{"formula": "AlNaTe2(110) slab", "sg": "I4/mcm", "case": "half a layer of Na termination above Te", "xc": "r²SCAN+rVV10", "directionally averaged tensile surface stress [N/m]": 0.0}
{"formula": "delafossite copper tantalum nitride(01-15) slab", "case": "half a layer of Cu termination above TaN2", "xc": "r2SCAN", "directionally averaged tensile surface stress [N/m]": 0.9}
{"formula": "Al2NiHo(100) slab", "sg": "Cmcm", "case": "Al2NiHo termination above Al2NiHo", "xc": "r2SCAN", "directionally averaged tensile surface stress [N/m]": 2.1}
{"formula": "Ge8Te7Se", "sg": "R3m", "case": "(11-20) surface, ending in half a plane of Ge2Te4 over Ge", "xc": "r²SCAN+rVV10", "directionally averaged tensile surface stress [N/m]": 0.2}
{"formula": "Ba4In6O13", "sg": "Iba2", "case": "(100) surface, ending in half a plane of O over O", "xc": "r2SCAN", "directionally averaged tensile surface stress [N/m]": 0.5}
{"formula": "LuTlSe2(0001) slab", "sg": "R-3m", "case": "half a layer of Tl termination above Se", "xc": "r²SCAN+rVV10", "directionally averaged tensile surface stress [N/m]": 0.3}
{"formula": "tungsten digermanide (WGe2)", "sg": "Pnma", "case": "(100) surface plane, Ge termination above Ge and 2 W", "xc": "r2SCAN", "directionally averaged tensile surface stress [N/m]": 2.4}
{"formula": "MnMo5Ta6(011) slab", "sg": "Immm", "case": "half a layer of Mn termination above Ta", "xc": "r2SCAN", "directionally averaged tensile surface stress [N/m]": 2.3}
{"formula": "Ni3Fe(10-10) slab", "sg": "P63/mmc", "case": "2 Ni termination above FeNi", "xc": "r2SCAN", "directionally averaged tensile surface stress [N/m]": 1.4}
{"formula": "beta′-AgZn", "sg": "Pm-3m", "case": "(110) surface, ending in AgZn over AgZn", "xc": "r2SCAN", "directionally averaged tensile surface stress [N/m]": 2.0}
{"formula": "LaBaBS4(10-1) slab", "sg": "P21/m", "case": "La termination above 2 S", "xc": "r2SCAN", "directionally averaged tensile surface stress [N/m]": 0.5}
{"formula": "SnMoTi2(110) slab", "sg": "P4/mmm", "case": "SnMoTi2 termination above SnMoTi2", "xc": "r2SCAN", "directionally averaged tensile surface stress [N/m]": 3.2}
{"formula": "Rb2Mo3O9(SeO3)", "sg": "P63", "case": "(10-10) surface, ending in half a plane of O over half a plane of O and O", "xc": "r2SCAN", "directionally averaged tensile surface stress [N/m]": 0.6}
{"formula": "ZrHoSb(103) slab", "sg": "I4/mmm", "case": "half a layer of Zr termination above Sb", "xc": "r²SCAN+rVV10", "directionally averaged tensile surface stress [N/m]": 1.1}
{"formula": "Mo3V3Sb2(01-12) slab", "sg": "R32", "case": "Sb termination above VMo", "xc": "r2SCAN", "directionally averaged tensile surface stress [N/m]": 4.2}
{"formula": "ZnTi2C(10-10) slab", "sg": "P63/mmc", "case": "Zn (out of Ti2Zn) termination above 2 Ti (out of Ti2Zn) and 2 C", "xc": "r2SCAN", "directionally averaged tensile surface stress [N/m]": 0.0}
{"formula": "Mn2SrSb2(10-11) slab", "sg": "P-3m1", "case": "Mn termination above Sb", "xc": "r²SCAN+rVV10", "directionally averaged tensile surface stress [N/m]": -0.1}
{"formula": "Pd4Mn(121) slab", "sg": "I4/m", "case": "Pd4Mn termination above Pd4Mn", "xc": "r2SCAN", "directionally averaged tensile surface stress [N/m]": 2.0}
{"formula": "In3Ru(111) slab", "sg": "P42/mnm", "case": "half a layer of In termination above In", "xc": "r2SCAN", "directionally averaged tensile surface stress [N/m]": 1.6}
{"formula": "Ba2Sn", "sg": "Pnma", "case": "(001) surface, ending in Ba over Sn", "xc": "r2SCAN", "directionally averaged tensile surface stress [N/m]": 0.1}
{"formula": "ordered Mg0.2Cd0.8Te(1110) slab", "sg": "I-4m2", "case": "MgCd4Te5 termination above MgCd4Te5", "xc": "r²SCAN+rVV10", "directionally averaged tensile surface stress [N/m]": 0.2}
{"formula": "Nb8Hf(11-3) slab", "sg": "C2/m", "case": "Nb8Hf termination above Nb8Hf", "xc": "r2SCAN", "directionally averaged tensile surface stress [N/m]": 2.3}
{"formula": "Mn2Na3SbO6(010) slab", "sg": "C2/m", "case": "NaMn termination above 2 O", "xc": "r²SCAN+U", "directionally averaged tensile surface stress [N/m]": 1.0}
{"formula": "chalcopyrite In0.5Ga0.5Sb(101) slab", "case": "half a layer of Sb termination above In", "xc": "r²SCAN+rVV10", "directionally averaged tensile surface stress [N/m]": 1.2}